{"formula": "CdZn₃S₂Se₂", "sg": "Amm2", "case": "fixed MgZn₃S₂Se₂ cell", "xc": "DFT (PBEsol)", "lowest optical-branch frequency at the BZ center (negative for an imaginary mode) [cm-1]": 37.66}